DFT-HSE06 run on Sc₃Cu₂Zn in P4/mmm finished: conventional cell volume = 107.5 Å³, number of formula units Z = 1
r²SCANh run on Ga₄Al₆BiSb₇As₂ in P1 finished: conventional cell volume = 556.8 Å³, number of atoms in the cell = 20, volume per atom = 27.84 Å³
HISS run on RhSi₂ in Fm3̄m finished: conventional cell volume (Z = 4) = 174.7 Å³
DFT-PBEsol run on TiWCSi in R3m finished: conventional cell volume (hexagonal axes, Z = 3) = 153.8 Å³
PBE+U run on LaNd₃Mn₄O₁₂ in Pm finished: conventional cell volume = 250.6 Å³, number of formula units Z = 1
rev-vdW-DF2 run on SnPt₂S₃Se₃ in P3m1 finished: conventional cell volume (Z = 1) = 191.0 Å³
DFT-PBE run on KLuHf₂O₆ in Pmn2₁ finished: conventional cell volume = 264.4 Å³, number of formula units Z = 2, volume per atom = 13.22 Å³
GAM run on Ti₄AlC₂Se in P6̄m2 finished: conventional cell volume (8 atoms) = 107.7 Å³
DFT-r2SCAN run on LaNi₄CuGa₂ in R3̄m finished: conventional cell volume (hexagonal axes, Z = 3) = 351.6 Å³
optB88-vdW run on Rb₂Au₆SiGe in R3m finished: conventional cell volume (hexagonal axes, 30 atoms) = 732.3 Å³, volume per atom = 24.41 Å³
MACE-MPA-0 (machine-learned potential) run on Ag₂FeNi₃O₈ in R3̄m finished: conventional cell volume (hexagonal axes, 42 atoms) = 482.8 Å³
DFT-r2SCAN run on BaMnGa2Ge in P4/mmm finished: conventional cell volume = 104.1 Å³, number of atoms in the cell = 5, volume per atom = 20.81 Å³
DFT-r2SCAN run on Ta6CN2 in P-31c finished: conventional cell volume (Z = 2) = 242.4 Å³
MACE-MPA-0+D3(BJ) (machine-learned potential) run on Cu2GeO3 in Cc finished: conventional cell volume (Z = 4) = 297.1 Å³, volume per atom = 12.38 Å³
r²SCAN+rVV10 run on C₈H₁₂O₂ in P2₁ finished: conventional cell volume = 352.0 Å³, number of atoms in the cell = 44, volume per atom = 8.000 Å³
DFT-HSE06 run on NdPaC₂ in R3̄m finished: conventional cell volume (hexagonal axes, 24 atoms) = 425.5 Å³